| Formula | Space group | Case | Method | Remark | Result |
|---|---|---|---|---|---|
| Co₂Al₂GeO₈ | C2/m | - | r²SCAN+U | - | density 4.84 g/cm^3; energy relative to the most stable decomposition products 63 meV atom⁻¹ |
| MnVWO₆ | P1̄ | - | r²SCAN+U | - | O 2p electron count per atom (filled states) 4.9; O 2p-band center vs. VBM (occupied states) -4.08 eV |
| Tl₃Cu₂PdBr₈ | P3̄m1 | - | r²SCAN+U+rVV10 | - | plasma frequency ωp 1.09 eV; root-mean-square Fermi velocity 2.34 ×10⁵ m/s; interconnect figure of merit ρλ 103 ×10⁻¹⁶ Ω m²; minimum unscreened plasma frequency 0.35 eV; maximum plasma energy ħω_p 1.31 eV; figure of merit ρλ along the optimal transport axis 72.0 ×10⁻¹⁶ Ω m² |
| Sc₃Se₂S(100) surface | Immm | 7.5 Å film | HSE06 | - | electron work function 3.07 eV |
| Sr2ZrTe4 | Pbam | (201) surface, ending in Sr over Te, from the bulk band edges | HSE06 | - | surface ionization energy 4.30 eV |
| Cu6GaSi | P-6m2 | - | r²SCAN | - | shear modulus 56.6 GPa; Young's modulus (Y) 151 GPa; Poisson's ratio (μ) 0.34; density 8.37 g/cm^3; bulk modulus −V(∂P/∂V) 156 GPa; AU 0.13 |
| CsIn₃Cl₈ | P3̄m1 | - | r²SCAN+rVV10 shifted to the HSE06 gap | - | index of refraction at 589 nm for light polarized perpendicular to the c-axis 1.68; RI at 589 nm (along c) 1.75 |
| Cd3Hg2S5 | I-4m2 | - | HSE06 | - | calculated energy band gap 1.38 eV |
| amorphous 53.8In₂O₃–46.2GeO₂ (mol%) | - | - | r²SCAN+rVV10 | a learned potential made the glass | vibrational specific heat (harmonic, T = 100 K) 0.173 J g⁻¹ K⁻¹; vibrational specific heat (harmonic, T = 150 K) 0.252 J g⁻¹ K⁻¹; vibrational specific heat (harmonic, T = 200 K) 0.313 J g⁻¹ K⁻¹; vibrational specific heat (harmonic, T = 250 K) 0.358 J g⁻¹ K⁻¹; vibrational specific heat (harmonic, T = 300 K) 0.392 J g⁻¹ K⁻¹; vibrational specific heat (harmonic, T = 400 K) 0.435 J g⁻¹ K⁻¹ |
| ReFeCoGe | F4̄3m | - | TM | - | formation energy per atom 0.08 eV atom⁻¹ |
| UMn₄P₂(100) surface | P4₂/mnm | 7.0 Å film | PET-OMat-S (machine-learned potential) | - | E_surf 2.29 J m⁻² |
| AcHSe | P63/mmc | - | r²SCAN | - | mean atomic volume 22.1 Å³ per atom |
| hexagonal BN(0001)/AgLaOS(001) | - | - | r²SCAN+rVV10 | - | shortest distance across the interface 2.57 Å |
| HfIrAl₂ | Cmcm | - | r²SCAN | - | Hf quadrupolar asymmetry parameter ηQ 0.78; EFG tensor eigenvalue Vzz for Al 1.73 ×10²¹ V/m²; Al quadrupolar asymmetry parameter ηQ 0.20 |
| TlCeTe₂ | R3̄m | - | HSE06 | - | calculated energy band gap 1.36 eV |
| Ca2Zr3O8 | C2/m | Ca vacancy | HSE06 | further charges may be stable | trap level Et − Ev (3+/2−) 1.29 eV; trap depth Ec − Et (3+/2−) 4.11 eV |